Calculated properties

With LDA, we obtain for Sc4Ba3O9 in R-3m an E_f of -3.85 eV atom⁻¹.
With r²SCAN, we obtain for Pb2Tl2Ag in P4bm (ISPIN = 1) an E_f of 0.06 eV atom⁻¹.
Calculations on Zn2WO4 in C2/c with r2SCAN+U yield an E_f of -1.71 eV atom⁻¹.
Calculations on Rb2AgNbO4 in I-42m with LDA (remark: doubtful: it includes the strain energy of another functional's geometry) yield an E_f of -1.99 eV atom⁻¹.